Computed values

Task: estimate the r²SCAN result for LaYS3 (lanthanum yttrium sulfide) (Pnma).
Answer: phonon entropy S_ph(50 K) 13.0 J/(mol K), phonon entropy S_ph(100 K) 48.0 J/(mol K), phonon entropy S_ph(200 K) 111.5 J/(mol K), phonon entropy S_ph(298 K) 156.0 J/(mol K), phonon entropy S_ph(600 K) 240.0 J/(mol K) and phonon entropy S_ph(1000 K) 303.0 J/(mol K)

Q: What does PBEsol+DMFT give for HfRh2Cu (P4/mmm)?
A: The γ is 9.696 mJ/(mol K²).

Q: What does r²SCAN give for CuAl5 (P4/mmm)?
A: The convex hull distance ΔE_hull is 50 meV/atom, the cohesive energy of the solid is 3.70 eV atom⁻¹, the N(E_F) is 0.35 per eV per atom, the bare Sommerfeld coefficient is 4.98 mJ/(mol K²) and the D_calc is 3.65 g/cc.

Task: estimate the r²SCAN result for Cu2Ag3Au8 (P2/m).
Answer: convex hull distance ΔE_hull 37 meV/atom, cohesive energy of the solid 3.39 eV atom⁻¹, N(E_F) 0.25 per eV per atom, bare Sommerfeld coefficient 7.7 mJ/(mol K²), D_calc 15.25 g/cc and SOC-corrected formation energy -0.026 eV atom⁻¹

Q: What does r2SCAN+rVV10 give for Ba2RhAgN (P4/mmm)?
A: The convex hull distance ΔE_hull is 0.0 meV/atom, the cohesive energy of the solid is 4.17 eV atom⁻¹, the N(E_F) is 0.39 per eV per atom, the bare Sommerfeld coefficient is 4.65 mJ/(mol K²) and the D_calc is 6.68 g/cc.

Task: estimate the r²SCAN result for Pb2CdOsO6 (P2_1/c).
Answer: convex hull distance ΔE_hull 0.0 meV/atom, cohesive energy of the solid 4.41 eV atom⁻¹, N(E_F) 0.19 per eV per atom, bare Sommerfeld coefficient 4.4 mJ/(mol K²), D_calc 9.86 g/cc and SOC-corrected formation energy -1.163 eV atom⁻¹

Q: What does r²SCAN give for Ca3Au3Zn (C2/m)?
A: The convex hull distance ΔE_hull is 22 meV/atom, the cohesive energy of the solid is 3.32 eV atom⁻¹, the N(E_F) is 0.48 per eV per atom, the bare Sommerfeld coefficient is 7.91 mJ/(mol K²), the D_calc is 7.74 g/cc and the SOC-corrected formation energy is -0.759 eV atom⁻¹.

Q: What does r²SCAN give for amorphous Ni82P13Al5 (remark: a learned potential made the glass)?
A: The phonon contribution to the entropy at 300 K is 3.49 k_B per atom and the zero-point energy is 39.3 meV/atom.

Q: What does r²SCAN give for Ag2ZnGeSe4 (I-4)?
A: The phonon entropy S_ph(50 K) is 65.6 J/(mol K), the phonon entropy S_ph(100 K) is 144.8 J/(mol K), the phonon entropy S_ph(200 K) is 259.2 J/(mol K), the phonon entropy S_ph(298 K) is 333.6 J/(mol K), the phonon entropy S_ph(600 K) is 469.6 J/(mol K) and the phonon entropy S_ph(1000 K) is 571.2 J/(mol K).

Task: estimate the PBEsol+DMFT result for WNbC2 (Amm2).
Answer: γ 7.068 mJ/(mol K²)

Task: estimate the r²SCAN result for YbRu2Al10 (Cmcm).
Answer: convex hull distance ΔE_hull 0.0 meV/atom, cohesive energy of the solid 4.42 eV atom⁻¹, N(E_F) 0.40 per eV per atom, bare Sommerfeld coefficient 12.2 mJ/(mol K²), D_calc 5.14 g/cc and SOC-corrected formation energy -0.536 eV atom⁻¹

Q: What does PBEsol+DMFT give for YMnFeAl2C (Pmmm)?
A: The γ is 17.472 mJ/(mol K²).

Task: estimate the r²SCAN result for Sc5Ni4Ru (P4/mmm).
Answer: convex hull distance ΔE_hull 5 meV/atom, cohesive energy of the solid 5.01 eV atom⁻¹, N(E_F) 0.59 per eV per atom, bare Sommerfeld coefficient 13.9 mJ/(mol K²) and D_calc 5.91 g/cc

Task: estimate the PBEsol+DMFT result for a (0001)-oriented film of Ni2Sn3 (around 12 angstroms thick, outermost tin swapped out for aluminum).
Answer: γ 3.445 mJ/(mol K²)

Task: estimate the r²SCAN result for Ni2In3 with silver occupying 2 out of 8 nickel sites.
Answer: excess volume relative to the pure elements -9.48 %, formation enthalpy -0.160 eV/atom and ΔE vs. competing phases 0.023 eV/atom

Task: estimate the a learned potential, harmonic, on a structure that the potential relaxed and DFT didn't result for MgMnF6 (R-3).
Answer: MLIP ratio of the top to the bottom of the first phonon gap (1 if gapless) 1.08, vibrational zero-point energy calculated with a machine learning force field 64.1 meV/atom and vibrational entropy at 298 K from a machine-learning potential 157.6 J/(mol K)

Q: What does r²SCAN give for Co3Mn3S8 (R-3m)?
A: The convex hull distance ΔE_hull is 46 meV/atom, the cohesive energy of the solid is 4.11 eV atom⁻¹, the N(E_F) is 0.30 per eV per atom, the bare Sommerfeld coefficient is 9.8 mJ/(mol K²) and the D_calc is 4.26 g/cc.

Q: What does PBEsol give for PbSnSSe (Pmm2)?
A: The frequency of the lowest Γ-point optical mode (negative values denote imaginary frequencies) is 34.21 cm⁻¹, the linear CTE α_avg (300 K) is 13.32 10⁻⁶/K, the average Grüneisen parameter at 300 K is 1.229, the constant-pressure heat capacity (Cp) at 300 K is 98.80 J/(mol K) and the entropy at 298.15 K is 185.36 J/(mol K).

Q: What does PBEsol give for chalcopyrite MgSnAs2?
A: The frequency of the lowest Γ-point optical mode (negative values denote imaginary frequencies) is 56.91 cm⁻¹, the linear CTE α_avg (300 K) is 3.258 10⁻⁶/K, the average Grüneisen parameter at 300 K is 0.356, the constant-pressure heat capacity (Cp) at 300 K is 93.44 J/(mol K) and the entropy at 298.15 K is 143.36 J/(mol K).

Q: What does r²SCAN give for Ag2AlBSe4 (I-4)?
A: The heat capacity at constant volume (50 K) is 68.8 J/(mol K), the heat capacity at constant volume (100 K) is 118.4 J/(mol K), the heat capacity at constant volume (200 K) is 161.6 J/(mol K), the heat capacity at constant volume (298 K) is 178.4 J/(mol K), the heat capacity at constant volume (600 K) is 193.6 J/(mol K) and the heat capacity at constant volume (1000 K) is 197.6 J/(mol K).

Task: estimate the r²SCAN result for Ba2MgC6O6N6 (R-3).
Answer: heat capacity at constant volume (50 K) 52 J/(mol K), heat capacity at constant volume (100 K) 128 J/(mol K), heat capacity at constant volume (200 K) 220 J/(mol K), heat capacity at constant volume (298 K) 286 J/(mol K), heat capacity at constant volume (600 K) 410 J/(mol K) and heat capacity at constant volume (1000 K) 472 J/(mol K)

Q: What does r²SCAN give for Ca2Pt2Ga3Sn (Cm)?
A: The convex hull distance ΔE_hull is 8 meV/atom, the cohesive energy of the solid is 4.25 eV atom⁻¹, the N(E_F) is 0.33 per eV per atom, the bare Sommerfeld coefficient is 6.16 mJ/(mol K²), the D_calc is 8.31 g/cc and the SOC-corrected formation energy is -0.828 eV atom⁻¹.

Task: estimate the PBEsol+DMFT result for TiAuIn2 (P4/mmm).
Answer: γ 6.396 mJ/(mol K²)

Task: estimate the r2SCAN+rVV10 result for CrMo2Se4S2 (Pc).
Answer: phonon entropy S_ph(50 K) 16.2 J/(mol K), phonon entropy S_ph(100 K) 64.8 J/(mol K), phonon entropy S_ph(200 K) 166.5 J/(mol K), phonon entropy S_ph(298 K) 243.0 J/(mol K), phonon entropy S_ph(600 K) 390.6 J/(mol K) and phonon entropy S_ph(1000 K) 503.1 J/(mol K)